Computed values

## Al2ZnGeO6 in R3
hybrid DFT (HSE06) results
computed band gap: 5.6 eV

## TlTeS₃ in No. 12
hybrid DFT (HSE06) results
computed band gap: 0.9 eV

## Mn₂TlS₄ in No. 10
hybrid DFT (HSE06) results
computed band gap: 0.0 eV

## FePt2Ni in P4/mmm, -0.75% biaxial strain in the (001) plane
PBEsol+DMFT results
computed band gap: 0.0 eV